DFT results

Calculations on trigonal Te (P3<sub>1</sub>21) with r²SCAN+D4 yield a unit cell volume (3 atoms) of 103.9 Å³.

Calculations on GdAuAl (Pnma) with DFT-r2SCAN yield a unit cell volume of 253.9 Å³ and a number of formula units Z of 4.